Task: estimate the PBEsol result for IrSi$_{3}$Sr (space group Fmm2).
Answer: cell volume 360.0 Å³ and number of formula units Z 4

Task: estimate the r2SCAN-L result for Sr2Nb2O7 (space group C2/m).
Answer: unit cell volume 393.0 Å³ and number of atoms in the cell 22

Q: What does PBEsol give for Al$_{2}$AsB$_{2}$Sb$_{3}$ (space group Fmm2)?
A: The volume of the conventional unit cell (Z = 4) is 700.4 Å³.

Q: What does MACE-MPA-0 (machine-learned potential) give for PbSiO4 (space group Pmn21)?
A: The unit cell volume (Z = 2) is 133.7 Å³.

Task: estimate the HSE06 result for Ba$_{2}$Ga$_{10}$IrRh$_{3}$ (space group Cm).
Answer: unit-cell volume 642.6 Å³ and number of atoms in the cell 32

Task: estimate the HSE06+D3(BJ) result for P (space group R-3m).
Answer: unit cell volume (hexagonal axes, 24 atoms) 547.0 Å³ and volume per atom 22.79 Å³

Q: What does r2SCAN give for CPtTi$_{2}$ (space group P6$_{3}$/mmc)?
A: The volume of the conventional unit cell is 104.5 Å³, the number of atoms in the cell is 8 and the volume per atom is 13.06 Å³.

Task: estimate the rVV10 result for Hf$_{2}$Se$_{4}$Te$_{2}$Zr (space group P3m1).
Answer: volume of the unit cell (Z = 1) 248.9 Å³

Q: What does TM give for B$_{2}$BaO$_{6}$Si (space group R$\bar{3}$)?
A: The conventional cell volume (hexagonal axes, Z = 3) is 330.0 Å³.

Q: What does PBEsol give for BaLa$_{2}$Se$_{5}$Zn (space group I4/mcm)?
A: The conventional cell volume (36 atoms) is 944.6 Å³.

Q: What does r2SCAN give for Ca$_{2}$O$_{3}$Zn (space group P$\bar{3}$m1)?
A: The unit cell volume is 74.13 Å³ and the number of formula units Z is 1.

Q: What does CHGNet 0.3.0 (machine-learned potential) give for AgCoF$_{4}$ (space group Cmmm)?
A: The unit-cell volume (Z = 2) is 168.1 Å³.

Q: What does MS2 give for CrNi (space group P4/mmm)?
A: The volume of the conventional unit cell is 21.14 Å³ and the number of formula units Z is 1.

Task: estimate the CHGNet 0.3.0 (machine-learned potential) result for IrNiSi$_{2}$Ti$_{2}$ (space group Pmn2$_{1}$).
Answer: unit cell volume 168.7 Å³, number of atoms in the cell 12 and volume per atom 14.05 Å³

Task: estimate the r2SCAN result for Al$_{6}$Co$_{8}$GaIn (space group Fmmm).
Answer: cell volume V (64 atoms) 752.0 Å³ and volume per atom 11.75 Å³

Task: estimate the rev-vdW-DF2 result for AlRh$_{4}$Sc$_{2}$Tl (space group P4/mmm).
Answer: cell volume V (Z = 1) 128.1 Å³

Task: estimate the MACE-MPA-0 (machine-learned potential) result for Cd$_{3}$MgO$_{4}$ (space group Pm$\bar{3}$m).
Answer: cell volume 102.8 Å³ and number of formula units Z 1

Q: What does r2SCAN give for GeLa$_{5}$Ru$_{2}$ (space group I4/mcm)?
A: The unit cell volume is 863.7 Å³, the number of formula units Z is 4 and the volume per atom is 26.99 Å³.

Task: estimate the PBEsol result for Ca$_{3}$Ga$_{2}$Pb$_{6}$Sr (space group R3m).
Answer: cell volume (hexagonal axes) 1047 Å³ and number of formula units Z 3

Task: estimate the PBE+U result for NiO$_{14}$Sr$_{5}$V$_{4}$ (space group P1).
Answer: cell volume V 335.8 Å³ and number of atoms in the cell 24

Q: What does SevenNet-l3i5 (machine-learned potential) give for Ge$_{3}$Pb$_{5}$ (space group Fmm2) (remark: doubtful: it relaxed to a cell whose proportions differ from the given one's by over 8%)?
A: The unit cell volume (Z = 4) is 1136 Å³ and the volume per atom is 35.52 Å³.

Q: What does r2SCAN give for CaMgN$_{3}$Ta (space group P2$_{1}$/m)?
A: The unit cell volume (12 atoms) is 143.1 Å³.

Q: What does LDA give for AlCa$_{4}$Ga$_{2}$ (space group R$\bar{3}$m)?
A: The unit cell volume (hexagonal axes, 21 atoms) is 540.9 Å³.

Task: estimate the r2SCAN result for RaAu2Si2 (space group I4/mmm).
Answer: unit cell volume 223.5 Å³ and number of formula units Z 2

Q: What does r2SCAN give for Al$_{8}$NiY$_{2}$ (space group P4/mmm)?
A: The cell volume V (Z = 1) is 196.6 Å³.

Q: What does PET-OMAD-S (machine-learned potential) give for Ta2W3N5 (space group P-6m2)?
A: The unit cell volume (10 atoms) is 103.2 Å³.

Task: estimate the r2SCAN result for Co$_{7}$Si$_{4}$Ti$_{4}$ (space group Fd$\bar{3}$m).
Answer: volume of the conventional unit cell 1445 Å³ and number of formula units Z 8

Q: What does r2SCAN give for AuEu (space group Pnma)?
A: The conventional cell volume is 216.9 Å³ and the number of formula units Z is 4.

Q: What does MACE-MPA-0 (machine-learned potential) give for FeSi (space group Fm$\bar{3}$m) (remark: not the ground state)?
A: The unit cell volume (8 atoms) is 100.3 Å³ and the volume per atom is 12.54 Å³.

Q: What does r2SCAN give for Ag$_{2}$MgSSe$_{3}$Si (space group P1)?
A: The unit cell volume (Z = 1) is 193.4 Å³.

Q: What does optB86b-vdW give for BrISe$_{8}$ (space group P1)?
A: The cell volume V is 273.5 Å³ and the number of formula units Z is 1.

Q: What does rigid-ion Morse (force field) give for O$_{3}$SiZn (space group Amm2)?
A: The unit-cell volume is 126.6 Å³ and the number of formula units Z is 2.